formula; symmetry; theory; result
Ge4Te3S; R-3m; r²SCAN+rVV10; "cell volume (hexagonal axes) 1293 Å³; number of formula units Z 6; volume per atom 26.93 Å³"
rhombohedral LAO; No. 167; MACE-MPA-0+D3(BJ) (machine-learned potential); "volume of the unit cell (hexagonal axes) 328.3 Å³; number of formula units Z 6; volume per atom 10.94 Å³"
YGa2; No. 191; MACE-MPA-0 (machine-learned potential); "unit cell volume 63.47 Å³; number of formula units Z 1; volume per atom 21.16 Å³"
gamma-titanium aluminide; -; r²SCAN; "volume of the conventional unit cell 32.11 Å³; number of atoms in the cell 2"
Bi2Ni5Co4S8; C2/m; r²SCAN+rVV10; "unit cell volume (Z = 2) 564.7 Å³; volume per atom 14.86 Å³"
Zr3GeO8; Cm; rigid-ion Morse (force field); unit cell volume (24 atoms) 318.5 Å³
Ru9Ni; No. 187; BEEF-vdW; volume of the unit cell (Z = 1) 136.8 Å³
TmNi2B2; No. 15; GGA-PBE; "unit cell volume 243.4 Å³; number of formula units Z 4"